Simulation summary

With DFT (r2SCAN), we obtain for lanthanum digermanide [Cmmm] a unit cell volume of 298.2 Å³, a number of atoms in the cell of 12 and a volume per atom of 24.85 Å³.
With SOGGA, we obtain for Co2GaAl [Fm-3m] a unit cell volume of 180.1 Å³ and a number of formula units Z of 4.
With optB86b-vdW, we obtain for CsAuO2 (cesium gold oxide) [C2/m] a unit cell volume of 162.2 Å³ and a number of formula units Z of 2.
Calculations on Cd2PCl2 [P21/c] with r2SCAN+rVV10 yield a unit cell volume (20 atoms) of 476.4 Å³.
Calculations on molybdenum mononitride [P63mc] with revPBE yield a unit cell volume of 48.20 Å³ and a number of formula units Z of 2.
Calculations on the Sc-Rh-Pt-Au compound Sc4Rh2PtAu [R-3m] with DFT (r2SCAN) yield a unit cell volume (hexagonal axes) of 421.9 Å³ and a number of atoms in the cell of 24.
Calculations on HfZrMoRh [P4mm] with vdW-DF3-opt1 yield a unit cell volume (Z = 1) of 69.88 Å³.
With DFT (PBEsol), we obtain for ordered Mg0.25Hg0.75S [Pm] a unit cell volume (8 atoms) of 197.8 Å³.
With rigid-ion Morse (force field), we obtain for ordered Mg0.6Zn0.4O [C2/m] a unit cell volume of 186.7 Å³ and a number of atoms in the cell of 20.
Calculations on NpHfSe4 [Imma] with r2SCAN+rVV10 yield a unit cell volume (24 atoms) of 694.3 Å³.
With DFT (r2SCAN), we obtain for HfZr2TiN4 [P4/mmm] a unit cell volume (8 atoms) of 91.28 Å³.
Calculations on the Mn-Pd-Pt-Ni compound MnPd2PtNi4 [P4/mmm] with SevenNet-0 (machine-learned potential) yield a unit cell volume of 102.5 Å³ and a number of atoms in the cell of 8.
Calculations on C15b ZrNi5 with DFT (r2SCAN) yield a unit cell volume of 293.8 Å³ and a number of atoms in the cell of 24.
With r2SCAN+rVV10, we obtain for Na4Sr3As4 (sodium strontium arsenide) [Immm] a unit cell volume of 560.6 Å³ and a number of formula units Z of 2.
With r2SCAN+rVV10, we obtain for C14H17N3O5 [P-1] a unit cell volume of 678.6 Å³ and a number of formula units Z of 2.
Calculations on GaAl3N3As [P3m1] with hybrid DFT (HSE06) yield a unit cell volume of 104.9 Å³ and a number of formula units Z of 1.
With HSEsol, we obtain for NaY2InTe4 (sodium yttrium indium telluride) [C2/m] a unit cell volume of 509.6 Å³ and a number of atoms in the cell of 16.
Calculations on the Hf-V-Ga compound Hf4VGa3 [I4/mcm] with DFT (r2SCAN) yield a unit cell volume of 575.8 Å³ and a number of atoms in the cell of 32.
With DFT (r2SCAN), we obtain for the Hf-Zn-Al compound Hf2ZnAl2 [C2/m] a unit cell volume (20 atoms) of 357.6 Å³ and a volume per atom of 17.88 Å³.
With r2SCAN+U, we obtain for Cs2MgMnF6 (cesium magnesium manganese fluoride) [R3m] a unit cell volume (hexagonal axes) of 996.6 Å³ and a number of atoms in the cell of 60.
Calculations on CuGeO2 [P4/nmm] with DFT (PBE) yield a unit cell volume of 117.0 Å³ and a number of formula units Z of 2.
With OFR2, we obtain for Ba2SnBiO6 [Fm-3m] a unit cell volume (Z = 4) of 613.5 Å³.
With DFT (r2SCAN), we obtain for PtSnTe (platinum tin telluride) [Pca21] a unit cell volume of 280.4 Å³, a number of formula units Z of 4 and a volume per atom of 23.37 Å³.
With vdW-DF2, we obtain for W5Mo [P4/mmm] a unit cell volume (Z = 1) of 102.2 Å³.